monoclinic KLiZnO<sub>2</sub> (space group No. 12), for T = 300 K by r2SCAN -> median heat-carrier speed in the least thermally conductive direction 1.8 km/s, κ-weighted median phonon lifetime for transport along the least conductive direction 6.9 ps
NbMnCaSrO6 (space group I-4m2, #119) by HSE06 -> theoretical bandgap 2.34 eV
monoclinic SbSe<sub>2</sub> (space group No. 12), n-type conduction by HSE06 + spin-orbit coupling -> maximum power factor per unit relaxation time (PF/τ) at 300 K 9.8 ×10¹⁰ W/(m K² s), maximum power factor per unit relaxation time (PF/τ) at 600 K 27 ×10¹⁰ W/(m K² s), maximum power factor per unit relaxation time (PF/τ) at 900 K 45 ×10¹⁰ W/(m K² s)
orthorhombic Ba<sub>2</sub>ZnSb<sub>2</sub> (space group No. 72), holes by HSE06 + spin-orbit coupling -> Seebeck coefficient α for a doping density of 1e+18/cm³ at 600 K 513 μV K⁻¹, Seebeck coefficient α for a doping density of 1e+19/cm³ at 600 K 360 μV K⁻¹, Seebeck coefficient α for a doping density of 1e+20/cm³ at 600 K 179 μV K⁻¹, Seebeck coefficient α for a doping density of 1e+21/cm³ at 600 K 68 μV K⁻¹
ScPd/c-BN(110) interface by r2SCAN with HSE06 band edges (remark: this method failed its lab check) -> n-type Schottky barrier 2.91 eV, p-type Schottky barrier 2.87 eV
rhombohedral K<sub>2</sub>ScInI<sub>6</sub> (space group No. 146) by r2SCAN+rVV10 -> In NQCC (absolute value) 18.0 MHz, highest nuclear quadrupole resonance frequency of indium 3.00 MHz
monoclinic AlPS<sub>2</sub>Se<sub>2</sub> (space group No. 5) by TM (remark: doubtful) -> hole effective mass (harmonic mean over directions) 0.804 m0
orthorhombic Ba(OH)<sub>2</sub>·H<sub>2</sub>O (space group No. 26) by r2SCAN+rVV10 -> Ba-projected mean phonon frequency 101 cm-1, O-projected mean phonon frequency 331 cm-1, H-projected mean phonon frequency 1626 cm-1
Ba5Zn5In (space group P-6m2) by r2SCAN -> bare conduction-electron plasma energy E<sub>p</sub> 2.46 eV, lowest bare plasma energy over all polarisations 1.45 eV, position of the lowest plasmon resonance 9.02 eV, LSPR quality factor −ε′/ε″ (λ = 633 nm) 0.43, solar absorptivity of the opaque material 43 %, light transmittance τ<sub>v</sub> of a 10 nm layer 41 %
rhombohedral GaCr(BO<sub>3</sub>)<sub>2</sub> (space group No. 148) by HSE06 -> theoretical bandgap 5.06 eV
orthorhombic TmPS (space group No. 62), for T = 600 K by r2SCAN -> lattice contribution to the thermal conductivity parallel to a 3.8 W m⁻¹ K⁻¹, κ<sub>L</sub> along b 4.0 W m⁻¹ K⁻¹, c-axis lattice thermal conductivity 1.5 W m⁻¹ K⁻¹
C15 CaIr2 (space group Fd-3m) by r2SCAN -> plasma energy 3.77 eV, root-mean-square Fermi velocity 4.10 ×10⁵ m/s, electrical resistivity times electron MFP 16.0 ×10⁻¹⁶ Ω m², spin polarisation of the current 33 %
triclinic C<sub>10</sub>H<sub>6</sub>BrN<sub>3</sub>S (space group No. 2) by r2SCAN+rVV10 -> average net Bader charge per C atom 0.08 e, average net Bader charge per H atom 0.09 e, average net Bader charge per N atom -0.55 e, average net Bader charge per S atom 0.35 e, average net Bader charge per Br atom -0.02 e
orthorhombic SrCaZn<sub>10</sub> (space group No. 47) by r2SCAN -> real part of the dielectric function at 633 nm -5.2, absorptive part ε<sub>2</sub> of the complex permittivity for 633 nm light 26
cubic BaO(100)/orthorhombic CaTiO<sub>3</sub>(010) interface by r2SCAN+rVV10 -> work of separation 2.61 J/m², minimum atom–atom distance between film and substrate 2.02 Å, interfacial dipole shift -3.23 eV
cubic RbCaF<sub>3</sub>(100)/orthorhombic BaGeO<sub>3</sub>(001) interface by r2SCAN+rVV10 with HSE06 band edges -> VBO (RbCaF<sub>3</sub> relative to BaGeO<sub>3</sub>) -1.86 eV, CBO (RbCaF<sub>3</sub> relative to BaGeO<sub>3</sub>) 1.35 eV
kagome-staircase Ni<sub>3</sub>V<sub>2</sub>O<sub>8</sub> by PBE -> net spin moment 0.15 Bohr magnetons per atom
tetragonal Sc<sub>2</sub>P<sub>3</sub>N<sub>7</sub> (space group No. 113), holes by r2SCAN + spin-orbit coupling -> maximum power factor per unit relaxation time (PF/τ) at 300 K 13 ×10¹⁰ W/(m K² s), maximum power factor per unit relaxation time (PF/τ) at 600 K 29 ×10¹⁰ W/(m K² s), maximum power factor per unit relaxation time (PF/τ) at 900 K 40 ×10¹⁰ W/(m K² s)
tetragonal HfGeSe (space group No. 129), n-type conduction by r2SCAN + spin-orbit coupling (remark: The undoped crystal's own electrons and holes change the coefficient by 10 μV/K or more up to 10²⁰ per cm³ at 300 K, up to 10²¹ at 600 K and up to 10²¹ at 900 K, and the second set's often at heavier doping and lower temperature too. Those values, of which some even have their sign reversed, hang on the overlap, and on giving electrons and holes the same relaxation time. r2SCAN can close a real gap. HSE06 gives these bands no gap) -> Seebeck coefficient α for a doping density of 1e+21/cm³ at 300 K -52 μV K⁻¹
hexagonal HfVB<sub>4</sub> (space group No. 191), isolated Sr solute atom by r2SCAN -> Sr solution enthalpy 1.87 eV, strontium solution energy E<sub>sol</sub> at saturation 3.94 eV, ΔV<sub>rel</sub>(Sr) 7.6 Å3
SrTiGe (space group P4/nmm), on the lattice of SrMnGe by PBEsol -> net spin moment 0.23 Bohr magnetons per atom
Hf<sub>2</sub>CSe MAX phase by r2SCAN -> bulk modulus 169 GPa
tetragonal ZrO<sub>2</sub>(101)/tetragonal NbBO<sub>4</sub>(100) interface by r2SCAN+rVV10 -> work of separation 1.59 J/m², minimum atom–atom distance between film and substrate 1.87 Å, interfacial dipole shift -1.02 eV
Pd2In3 (space group P4/mbm), (100) surface, 10.9 Å film by HSE06 (remark: doubtful: it includes the strain energy of another functional's geometry) -> γ<sub>surf</sub> 0.90 J/m²
cubic MgO(100)/tetragonal Pb<sub>2</sub>ZrTiO<sub>6</sub>(110) [perovskite (100)] interface by r2SCAN+rVV10 -> work of separation 2.03 J/m², minimum atom–atom distance between film and substrate 2.10 Å, interfacial dipole shift -0.308 eV
cubic Mg<sub>6</sub>Ni<sub>16</sub>Si<sub>7</sub> (space group No. 225) by r2SCAN -> average net Bader charge per Mg atom 1.60 e, average net Bader charge per Ni atom -0.63 e, average net Bader charge per Si atom 0.08 e
orthorhombic CoRuAlSi (space group No. 47) by r2SCAN -> σ<sub>abs</sub>/V for a small spherical nanoparticle in water at λ = 400–700 nm 13 μm²/μm³, σ<sub>abs</sub>/V for a small spherical nanoparticle in water at λ = 700–1350 nm 6.0 μm²/μm³
tetragonal Hf<sub>3</sub>Ni<sub>4</sub>Sb<sub>2</sub>As<sub>2</sub> (space group No. 121), for T = 600 K by r2SCAN -> lattice contribution to the thermal conductivity parallel to a 3.3 W m⁻¹ K⁻¹, κ<sub>L</sub> along b 3.3 W m⁻¹ K⁻¹, c-axis lattice thermal conductivity 3.0 W m⁻¹ K⁻¹
tetragonal Y<sub>2</sub>Pd<sub>4</sub>InGe<sub>3</sub> (space group No. 115) by r2SCAN -> electric field gradient V<sub>zz</sub> at Y 2.93 ×10²¹ V/m², electric field gradient asymmetry η at the yttrium nucleus 0.68, electric field gradient V<sub>zz</sub> at In -9.91 ×10²¹ V/m², electric field gradient asymmetry η at the indium nucleus 0.00, In NQCC (absolute value) 185 MHz, highest nuclear quadrupole resonance frequency of indium 30.8 MHz
tetragonal La<sub>2</sub>MgIr<sub>2</sub> (space group No. 127) by r2SCAN -> electric field gradient V<sub>zz</sub> at La -6.48 ×10²¹ V/m², La NQCC (absolute value) 32.3 MHz, highest nuclear quadrupole resonance frequency of lanthanum 6.62 MHz, electric field gradient V<sub>zz</sub> at Mg 1.82 ×10²¹ V/m², electric field gradient asymmetry η at the magnesium nucleus 0.00
MgB (space group R-3m) by r2SCAN-L -> average volume per atom 12.4 A^3/atom
orthorhombic CuNbS<sub>3</sub> (space group No. 62), tungsten on the niobium site (WNb), at the chemical potential limit most favorable to the defect by r2SCAN with HSE06 band edges (remark: further charges may be stable) -> defect formation energy at mid-gap 0.59 eV